Compound; Space group; System; Method; Result
ZrAl₂Ga; I4/mmm, #139; -; DFT (PBEsol); entropy at 298.15 K 114.04 J/(mol K)
omeiite (OsAs2); Pnnm; -; DFT (r2SCAN); "vibrational entropy (50 K) 4.5 J/(mol K); vibrational entropy (100 K) 22.2 J/(mol K); vibrational entropy (200 K) 58.5 J/(mol K); vibrational entropy (298 K) 84.9 J/(mol K); vibrational entropy (600 K) 135.0 J/(mol K); vibrational entropy (1000 K) 172.5 J/(mol K)"
VNiPd14; P4/mmm; -; DFT (r2SCAN); "energy above hull 21 meV/atom; cohesive energy 4.25 eV/atom; states at Fermi level 1.10 per eV per atom; unenhanced Sommerfeld coefficient 41.6 mJ/(mol K²); density 11.37 g/cm³"
WMo₂Cr; F4̄3m, #216; -; PBEsol+DMFT; electronic heat capacity coefficient γ 5.820 mJ/(mol K²)
YGeO₃; C2/m, #12; -; PET-MAD, harmonic, on a structure that the potential relaxed and DFT didn't; "ratio of the lowest phonon gap's upper edge to its lower (1 if there is no gap) by a learned potential 1.2; zero-point energy by a learned potential 64.0 meV per atom; vibrational entropy at 298 K by a learned potential 102.5 J/(mol K)"
Y₂ZrNi₉; R3̄m, #166; -; DFT (r2SCAN); "energy above hull 52 meV/atom; cohesive energy 4.98 eV/atom; states at Fermi level 0.90 per eV per atom; unenhanced Sommerfeld coefficient 25.6 mJ/(mol K²); density 8.04 g/cm³"
Gd₄FeO₄Se₄; C2/m, #12; -; DFT (r2SCAN); "energy above hull 86 meV/atom; cohesive energy 5.81 eV/atom; states at Fermi level 0.18 per eV per atom; unenhanced Sommerfeld coefficient 5.5 mJ/(mol K²); density 6.87 g/cm³"
Sr₃GeO₅; P4/ncc, #130; -; DFT (r2SCAN); "isochoric heat capacity (50 K) 42.3 J/(mol K); isochoric heat capacity (100 K) 99.9 J/(mol K); isochoric heat capacity (200 K) 158.4 J/(mol K); isochoric heat capacity (298 K) 184.5 J/(mol K); isochoric heat capacity (600 K) 211.5 J/(mol K); isochoric heat capacity (1000 K) 219.6 J/(mol K)"
Co3Ni13; Amm2; -; DFT (r2SCAN); "energy above hull 38 meV/atom; cohesive energy 4.64 eV/atom; states at Fermi level 1.31 per eV per atom; unenhanced Sommerfeld coefficient 49.6 mJ/(mol K²); density 9.24 g/cm³"
Ti2Ir2Co2CdGa; P-4m2; -; PBEsol+DMFT; electronic heat capacity coefficient γ 12.184 mJ/(mol K²)
Sr4AuZn3; Pmm2; -; DFT (r2SCAN); "energy above hull 5 meV/atom; cohesive energy 2.24 eV/atom; states at Fermi level 0.75 per eV per atom; unenhanced Sommerfeld coefficient 14.08 mJ/(mol K²); density 5.00 g/cm³; formation energy with spin-orbit coupling -0.363 eV/atom"
RhAlCu4; P4/mmm; -; PBEsol+DMFT; electronic heat capacity coefficient γ 6.714 mJ/(mol K²)
TaAl3; P4/mmm; -; DFT (r2SCAN); entropy at 298.15 K 110.40 J/(mol K)
La₂Pd₆Ge₃; P6̄2m, #189; -; DFT (r2SCAN); "energy above hull 46 meV/atom; cohesive energy 4.80 eV/atom; states at Fermi level 0.61 per eV per atom; unenhanced Sommerfeld coefficient 15.8 mJ/(mol K²); density 8.83 g/cm³"
Ca₃Se₂Te; P3̄m1, #164; -; DFT (r2SCAN); "lowest optical phonon at the zone centre (negative if imaginary) 82.60 cm⁻¹; mean linear thermal expansion coefficient at 300 K 14.51 10⁻⁶/K; thermal expansion coefficient across the c axis at 300 K 14.76 10⁻⁶/K; thermal expansion coefficient along the c axis at 300 K 14.02 10⁻⁶/K; mean Grüneisen parameter at 300 K 1.470; heat capacity at constant pressure at 300 K 146.22 J/(mol K)"
RbGd₂CuSe₄; Cmcm, #63; -; r²SCAN+rVV10; "isochoric heat capacity (50 K) 88.0 J/(mol K); isochoric heat capacity (100 K) 153.6 J/(mol K); isochoric heat capacity (200 K) 185.6 J/(mol K); isochoric heat capacity (298 K) 192.8 J/(mol K); isochoric heat capacity (600 K) 197.6 J/(mol K); isochoric heat capacity (1000 K) 199.2 J/(mol K)"
InRuCo₂C; Cmmm, #65; -; PBEsol+DMFT; electronic heat capacity coefficient γ 18.315 mJ/(mol K²)
RuIr₅(1 1 0) slab; P4/mmm, #123; thickness t = 3.8 Å; PBEsol+DMFT; electronic heat capacity coefficient γ 25.338 mJ/(mol K²)
CaBiSbO6; P-31c; -; DFT (r2SCAN); "isochoric heat capacity (50 K) 27.0 J/(mol K); isochoric heat capacity (100 K) 70.2 J/(mol K); isochoric heat capacity (200 K) 135.0 J/(mol K); isochoric heat capacity (298 K) 171.0 J/(mol K); isochoric heat capacity (600 K) 207.9 J/(mol K); isochoric heat capacity (1000 K) 218.7 J/(mol K)"
Gd3Cu4Sn4; Immm; -; DFT (r2SCAN); "energy above hull 0.0 meV/atom; cohesive energy 4.24 eV/atom; states at Fermi level 0.21 per eV per atom; unenhanced Sommerfeld coefficient 5.5 mJ/(mol K²); density 8.67 g/cm³; formation energy with spin-orbit coupling -0.540 eV/atom"
Hg₂NbF₆; P3̄1m, #162; -; r²SCAN+rVV10; "energy above hull 25 meV/atom; cohesive energy 4.08 eV/atom; states at Fermi level 0.06 per eV per atom; unenhanced Sommerfeld coefficient 1.35 mJ/(mol K²); density 6.96 g/cm³; formation energy with spin-orbit coupling -2.556 eV/atom"
Au4Co3IrTe8; R-3m; -; PBEsol+DMFT; electronic heat capacity coefficient γ 14.56 mJ/(mol K²)
η-Ti₃Cu₃O; -; -; DFT (r2SCAN); "isochoric heat capacity (50 K) 28.7 J/(mol K); isochoric heat capacity (100 K) 84.7 J/(mol K); isochoric heat capacity (200 K) 137.2 J/(mol K); isochoric heat capacity (298 K) 154.7 J/(mol K); isochoric heat capacity (600 K) 169.4 J/(mol K); isochoric heat capacity (1000 K) 172.9 J/(mol K)"
V₈Ga₄CN₃; P3̄m1, #164; -; DFT (r2SCAN); "energy above hull 8 meV/atom; cohesive energy 5.21 eV/atom; states at Fermi level 0.68 per eV per atom; unenhanced Sommerfeld coefficient 25.6 mJ/(mol K²); density 6.61 g/cm³"
Sc₂Ta₂C₃; C2/m, #12; -; DFT (r2SCAN); "energy above hull 42 meV/atom; cohesive energy 7.42 eV/atom; states at Fermi level 0.39 per eV per atom; unenhanced Sommerfeld coefficient 6.37 mJ/(mol K²); density 8.55 g/cm³; formation energy with spin-orbit coupling -0.730 eV/atom"
NaC₄N₃ (sodium tricyanomethanide); P1̄, #2; -; DFT (r2SCAN); "isochoric heat capacity (50 K) 35.2 J/(mol K); isochoric heat capacity (100 K) 71.2 J/(mol K); isochoric heat capacity (200 K) 108.0 J/(mol K); isochoric heat capacity (298 K) 129.6 J/(mol K); isochoric heat capacity (600 K) 160.0 J/(mol K); isochoric heat capacity (1000 K) 178.4 J/(mol K)"
ZrRhAl₅; P4/mmm, #123; -; PBEsol+DMFT; electronic heat capacity coefficient γ 5.369 mJ/(mol K²)
Ti₄NbGa₃(1 0 1) slab; I4/mcm, #140; thickness t = 4.5 Å; PBEsol+DMFT; electronic heat capacity coefficient γ 26.944 mJ/(mol K²)
Ni2CuBi4; Cmcm; -; r²SCAN+rVV10; "energy above hull 3 meV/atom; cohesive energy 3.45 eV/atom; states at Fermi level 0.36 per eV per atom; unenhanced Sommerfeld coefficient 5.88 mJ/(mol K²); density 10.62 g/cm³; formation energy with spin-orbit coupling 0.047 eV/atom"
Mn₃Pd₅; Cmmm, #65; -; DFT (r2SCAN); "energy above hull 2 meV/atom; cohesive energy 4.25 eV/atom; states at Fermi level 0.29 per eV per atom; unenhanced Sommerfeld coefficient 5.52 mJ/(mol K²); density 9.75 g/cm³"
Nb₃Se₄; P6₃/m, #176; -; DFT (r2SCAN); "isochoric heat capacity (50 K) 40.6 J/(mol K); isochoric heat capacity (100 K) 103.6 J/(mol K); isochoric heat capacity (200 K) 150.5 J/(mol K); isochoric heat capacity (298 K) 163.1 J/(mol K); isochoric heat capacity (600 K) 171.5 J/(mol K); isochoric heat capacity (1000 K) 173.6 J/(mol K)"
LiMgCr₆GaC₃; Ama2, #40; double counting: fixed, bands: pbesol, kelvin: 600; PBEsol+DMFT at 600 K with a fixed double counting; "magnetic ions' share of the states at the poorer edge of the gap by DMFT, taken as 0 if there is no gap or a wide band sets it 0.00 %; electronic heat capacity coefficient by DMFT 66 mJ/(mol K²)"